Simulation summary

Within DFT-PBEsol, CdSe (space group Fm-3m) is found to have a unit cell volume (Z = 4) of 179.0 Å³.
Within r²SCAN+rVV10, As2Te2Se (space group R-3m) is found to have a volume of the conventional unit cell (hexagonal axes, 15 atoms) of 400.1 Å³.
Within r²SCAN+rVV10, Au1 In1 Te4 Zn2 (space group I-42m) is found to have a unit cell volume (16 atoms) of 486.6 Å³.
Within r²SCAN+rVV10, Cr1 O15 Re2 Ta2 (space group C2) is found to have a unit cell volume of 1053 Å³ and a number of formula units Z of 4.
Bi1 O6 Pb1 Sb1 (space group P312) was studied in DFT-HSE06, where its unit cell volume equals 138.8 Å³, its number of atoms in the cell equals 9 and its volume per atom equals 15.42 Å³.
Within PBEsol+D3(BJ), Mg1 S4 Te2 Zn5 (space group R3) is found to have a unit cell volume (hexagonal axes) of 785.9 Å³ and a number of atoms in the cell of 36.
Within PET-OMAD-S+D3(BJ) (machine-learned potential), Ga2 Si1 Te1 (space group I-42d) is found to have a unit cell volume of 392.9 Å³ and a number of atoms in the cell of 16.
I6 In1 Ru1 (space group C2) was studied in MACE-MPA-0+D3(BJ) (machine-learned potential), where its conventional cell volume equals 549.7 Å³, its number of formula units Z equals 2 and its volume per atom equals 34.36 Å³.
Ge3 Hf1 N8 Si2 (space group C2) was studied in PET-MAD-S 1.6 (machine-learned potential), where its unit cell volume equals 312.4 Å³ and its number of formula units Z equals 2.
Co2 Ge1 Mg1 (space group Fm-3m) was studied in DFT-r2SCAN, where its unit-cell volume (Z = 4) equals 194.9 Å³ and its volume per atom equals 12.18 Å³.
Hf1 S4 Ti1 (space group I-4m2) was studied in LAK, where its conventional cell volume equals 274.6 Å³ and its number of atoms in the cell equals 12.
Within DFT-HSE06, Bi2 Ca1 Tl2 (space group Cmcm) is found to have a conventional cell volume (20 atoms) of 626.7 Å³ and a volume per atom of 31.33 Å³.